Simulation summary

According to PET-OMAD-S (machine-learned potential), In6Sb5N (P31m) has a unit cell volume (12 atoms) of 363.9 Å³.

At the LDA level, Li2MgSiSe4 (I-42m) shows a unit cell volume of 357.2 Å³ and a number of atoms in the cell of 16.

According to GGA-PBE, ordered Sn0.125Si0.375Ge0.5 (Amm2) has a unit cell volume (16 atoms) of 380.4 Å³ and a volume per atom of 23.77 Å³.

According to SevenNet-0 (machine-learned potential), KS8 (I-4m2) (remark: doubtful: it relaxed to a cell whose proportions differ from the given one's by over 8%) has a unit cell volume (18 atoms) of 596.4 Å³ and a volume per atom of 33.13 Å³.

According to rSCAN, YTa2Si2C (P4/mmm) has a unit cell volume (Z = 1) of 100.6 Å³.

According to vdW-DF3-opt2, Sr (Fm-3m) has a unit cell volume of 207.2 Å³ and a number of atoms in the cell of 4.

At the GGA-PBEsol level, MnPbSb2O8 (Cmmm) shows a unit cell volume (Z = 2) of 301.5 Å³ and a volume per atom of 12.56 Å³.

According to r²SCAN, Bi3Ti2Zr3 (P6_3/mcm) has a unit cell volume of 353.9 Å³ and a number of formula units Z of 2.

According to SG4, Cu3C (P6_322) has a unit cell volume of 85.88 Å³ and a number of atoms in the cell of 8.

At the AM05 level, Zn2Be2S3Se (Pm) shows a unit cell volume of 139.4 Å³ and a number of atoms in the cell of 8.

According to PET-OMat-S (machine-learned potential), Si8C7Ge (Pm) has a unit cell volume (Z = 1) of 184.3 Å³ and a volume per atom of 11.52 Å³.

At the r2SCAN+SOC level, AuSb2 (Pnnm) shows a unit cell volume of 158.5 Å³, a number of formula units Z of 2 and a volume per atom of 26.42 Å³.

At the MACE-MPA-0 (machine-learned potential) level, L21 SnCo2Nb shows a unit cell volume (16 atoms) of 231.3 Å³.

At the PET-OMAD-S (machine-learned potential) level, Al2InAs3 (Imm2) shows a unit cell volume (Z = 2) of 294.1 Å³.

According to GGA-PBEsol, W (P6/mmm) has a unit cell volume of 48.23 Å³, a number of atoms in the cell of 3 and a volume per atom of 16.08 Å³.

According to rev-vdW-DF2, Ni3Pt2Ru3 (P4mm) has a unit cell volume (Z = 1) of 103.9 Å³.